Within DFT-r2SCAN, PdCd3 in Pm-3m is found to have a volume of the unit cell of 74.17 Å³ and a number of atoms in the cell of 4. Within DFT-PBE, Ni2Be2B3 in C2/c is found to have a volume of the unit cell (Z = 4) of 213.9 Å³.